Computed values

At the r2SCAN+rVV10 level, C19H18OS in P-1, #2 shows an E_hull of 150 meV atom⁻¹, a cohesive energy per atom of 5.05 eV atom⁻¹ and a calculated density of 1.36 g/cm3.
At the r2SCAN+rVV10 level, ordered CdSe0.25S0.75 in Pmn21, #31 shows an E_hull of 2 meV atom⁻¹, a cohesive energy per atom of 2.93 eV atom⁻¹ and a calculated density of 5.02 g/cm3.
According to DFT-r2SCAN, Li2ZnH4 in Pnma has an E_hull of 0.0 meV atom⁻¹, a cohesive energy per atom of 2.28 eV atom⁻¹ and a calculated density of 2.08 g/cm3.
According to r2SCAN+rVV10, MnK2P2S7 in P-1, #2 has an E_hull of 0.0 meV atom⁻¹, a cohesive energy per atom of 3.69 eV atom⁻¹ and a calculated density of 2.39 g/cm3.
According to DFT-r2SCAN, RuCa2P4 in P21/c, #14 has an E_hull of 67 meV atom⁻¹, a cohesive energy per atom of 4.39 eV atom⁻¹ and a calculated density of 3.75 g/cm3.
At the DFT-r2SCAN level, CuAgFr2F6 in I4/mmm, #139 shows an E_hull of 0.0 meV atom⁻¹, a calculated density of 7.12 g/cm3 and a SOC-corrected formation energy of -2.185 eV atom⁻¹.
At the r2SCAN+U level, PuTl2CsBr6 in P21/c, #14 shows an E_hull of 28 meV atom⁻¹ and a calculated density of 5.18 g/cm3.
At the r2SCAN+rVV10 level, PaHS2 in R3m, #160 shows an E_hull of 11 meV atom⁻¹, a cohesive energy per atom of 5.28 eV atom⁻¹, a calculated density of 6.29 g/cm3 and a SOC-corrected formation energy of -1.462 eV atom⁻¹.
At the r2SCAN+rVV10 level, MgSmNaCl6 in P-31c, #163 (remark: 4f levels left out) shows an E_hull of 37 meV atom⁻¹ and a calculated density of 2.96 g/cm3.
According to r2SCAN+rVV10, CeBa3Se7 in Imm2, #44 has an E_hull of 0.0 meV atom⁻¹, a cohesive energy per atom of 4.58 eV atom⁻¹ and a calculated density of 5.39 g/cm3.
According to r2SCAN+rVV10, In2KCsCl4 in P2/m, #10 has an E_hull of 125 meV atom⁻¹, a cohesive energy per atom of 3.11 eV atom⁻¹ and a calculated density of 3.32 g/cm3.
According to r2SCAN+rVV10, ScBi2Cs3S6 in C2/m, #12 has an E_hull of 3 meV atom⁻¹, a cohesive energy per atom of 3.80 eV atom⁻¹, a calculated density of 5.11 g/cm3 and a SOC-corrected formation energy of -1.233 eV atom⁻¹.